First-principles data

With DFT-HSE06, we obtain for ilmenite cadmium metastannate (R-3) a unit-cell volume (hexagonal axes) of 392.2 Å³ and a number of formula units Z of 6. With DFT (LDA), we obtain for TaMo (Fd-3m) a conventional cell volume of 255.1 Å³, a number of atoms in the cell of 16 and a volume per atom of 15.95 Å³. With r2SCAN+rVV10, we obtain for CsRa2SbBr2 (P-3m1) a conventional cell volume (Z = 1) of 275.6 Å³. Calculations on cubic SrAuSb (F-43m) with DFT-r2SCAN yield a unit-cell volume (Z = 4) of 345.1 Å³. Calculations on orthorhombic RaSr2PdO5 (Immm) with PET-MAD-S 1.6 (machine-learned potential) yield a cell volume (18 atoms) of 280.9 Å³. With DFT-r2SCAN, we obtain for tetragonal BaLa2MnTeS4 (I4/mcm) a cell volume V of 961.2 Å³, a number of formula units Z of 4 and a volume per atom of 26.70 Å³. Calculations on Ba4Ge4H (Pmmn) with r2SCAN+rVV10 yield a volume of the conventional unit cell (Z = 2) of 532.4 Å³. Calculations on InB2N2P (P3m1) with DFT-PBEsol yield a cell volume (6 atoms) of 65.85 Å³. With PET-OMat-S (machine-learned potential), we obtain for SnGe4Si (Imm2) a unit cell volume (Z = 2) of 303.0 Å³. Calculations on rhombohedral CrPb3SeTe3 (R3m) with DFT-PBEsol yield a cell volume V (hexagonal axes) of 695.1 Å³ and a number of atoms in the cell of 24. Calculations on monoclinic Sc2V4Ga3N3 (C2/c) with DFT-r2SCAN yield a volume of the conventional unit cell of 610.6 Å³ and a number of atoms in the cell of 48. Calculations on tetragonal LaNiGe3 (I4mm) with MACE-MPA-0 (machine-learned potential) yield a cell volume of 192.4 Å³, a number of formula units Z of 2 and a volume per atom of 19.24 Å³. With MS2, we obtain for cubic Y3InO (Pm-3m) a volume of the conventional unit cell of 107.5 Å³ and a number of atoms in the cell of 5. Calculations on Sc2Ti (C2/m) with DFT-r2SCAN yield a cell volume of 268.2 Å³ and a number of atoms in the cell of 12. Calculations on orthorhombic AlB3N3P (Pmm2) with r2SCAN+D3(BJ) yield a volume of the unit cell (Z = 1) of 91.37 Å³. With DFT-r2SCAN, we obtain for monoclinic YAuS2 (C2/m) a unit-cell volume (Z = 2) of 213.7 Å³ and a volume per atom of 26.71 Å³. With r2SCAN+rVV10, we obtain for triclinic C8H11N5 (P-1) a unit cell volume of 433.9 Å³, a number of atoms in the cell of 48 and a volume per atom of 9.040 Å³. Calculations on orthorhombic BiIn2O2F5 (Pnma) with r2SCAN+rVV10 yield a volume of the unit cell (Z = 4) of 544.8 Å³. With DFT-PBE, we obtain for tetragonal Ga2Ni2Sn (P4/mbm) a volume of the unit cell (10 atoms) of 153.1 Å³. Calculations on triclinic C8H9FN2O3 (P-1) with r2SCAN+D4 yield a volume of the conventional unit cell of 406.5 Å³, a number of atoms in the cell of 46 and a volume per atom of 8.837 Å³. With DFT-r2SCAN, we obtain for orthorhombic SnSiO4 (Cmmm) a unit cell volume of 118.4 Å³ and a number of formula units Z of 2. With PET-OMat-S (machine-learned potential), we obtain for cubic SrPbZrTiO6 (F-43m) a cell volume of 537.8 Å³, a number of atoms in the cell of 40 and a volume per atom of 13.44 Å³. With DFT-r2SCAN, we obtain for BaSrNb2O6 (Fm-3m) a unit cell volume (40 atoms) of 539.1 Å³. With DFT-PBE, we obtain for hexagonal Y3Co13C2 (P6/mmm) a unit cell volume (Z = 1) of 227.3 Å³ and a volume per atom of 12.63 Å³. Calculations on monoclinic Ag2IrCu21 (P2/m) with PET-MAD-S 1.6 (machine-learned potential) yield a volume of the conventional unit cell of 290.9 Å³, a number of formula units Z of 1 and a volume per atom of 12.12 Å³. Calculations on tetragonal Cs2InH5 (P4/mmm) with SevenNet-l3i5 (machine-learned potential) yield a conventional cell volume of 182.4 Å³, a number of formula units Z of 1 and a volume per atom of 22.80 Å³. Calculations on monoclinic SnSi3O8 (P2/m) with rigid-ion Morse (force field) yield a unit cell volume (12 atoms) of 110.2 Å³. Calculations on Ni7PdAu6Al2 (C2) with DFT-PBEsol yield a unit cell volume of 430.7 Å³ and a number of formula units Z of 2. Calculations on orthorhombic Ta2Ni3P3 (Amm2) with DFT-PBEsol yield a unit cell volume of 215.7 Å³ and a number of atoms in the cell of 16. Calculations on Y5As4Te (Immm) with r2SCAN+rVV10 yield a unit cell volume of 506.4 Å³ and a number of formula units Z of 2. With r2SCAN+rVV10, we obtain for orthorhombic HfGe4Bi5 (Pmm2) a unit cell volume (Z = 2) of 514.8 Å³. With PBE+D3(BJ), we obtain for trigonal BaMg2Sb2 (P-3m1) a unit cell volume of 160.8 Å³ and a number of atoms in the cell of 5.